According to DFT-PBEsol, FeGeSSe [Pmc21] (remark: not the ground state) has a cell volume V (8 atoms) of 143.6 Å³. At the r²SCAN+rVV10 level, trigonal BaCd2P2 [P-3m1] shows a unit cell volume of 126.7 Å³, a number of atoms in the cell of 5 and a volume per atom of 25.34 Å³. At the DFT (r2SCAN) level, tetragonal LiKMoO4 [I-4] shows a volume of the conventional unit cell of 263.8 Å³ and a number of formula units Z of 2. According to DFT (r2SCAN), tetragonal Ce5Si4 [P4_12_12] has a cell volume V of 944.3 Å³ and a number of formula units Z of 4. According to hybrid DFT (HSE06), hexagonal Co4PtNi [P-6m2] has a cell volume (6 atoms) of 77.14 Å³ and a volume per atom of 12.86 Å³. According to PET-OMat-S+D3(BJ) (machine-learned potential), cubic silicon tetrachloride (SiCl4) [I-43m] has a unit cell volume of 334.8 Å³, a number of formula units Z of 2 and a volume per atom of 33.48 Å³. According to DFT (LDA), Ni5AuSn6 [R-3] has a unit cell volume (hexagonal axes, Z = 3) of 622.7 Å³. According to DFT-PBE, rhombohedral CdHg4S5 [R3m] has a volume of the unit cell (hexagonal axes) of 809.9 Å³, a number of formula units Z of 3 and a volume per atom of 27.00 Å³. According to DFT-PBEsol, tetragonal RuCu3Co5 [I-4m2] has a unit cell volume of 239.2 Å³ and a number of atoms in the cell of 18. At the DFT-PBE level, monoclinic NbZrO4 [Pc] shows a unit cell volume of 133.9 Å³ and a number of formula units Z of 2. At the r²SCAN+rVV10 level, monoclinic GdBi2O4(IO3) [Cm] shows a unit cell volume of 343.6 Å³ and a number of formula units Z of 2. At the DFT (r2SCAN) level, hexagonal Zr3Ta2Ga3 [P6_3/mcm] shows a unit cell volume of 300.2 Å³ and a number of formula units Z of 2. According to DFT (r2SCAN), C15 ScAl2 has a unit cell volume of 430.8 Å³ and a number of atoms in the cell of 24. At the PET-MAD-S 1.6 (machine-learned potential) level, SnSiGe2 [P-4m2] shows a unit-cell volume of 99.48 Å³ and a number of atoms in the cell of 4. At the DFT (r2SCAN) level, monoclinic W4Nb3Mo [Cm] shows a unit cell volume of 264.2 Å³ and a number of formula units Z of 2. According to DFT (r2SCAN), monoclinic FrBrCl [C2/m] has a unit cell volume of 527.0 Å³ and a number of formula units Z of 4.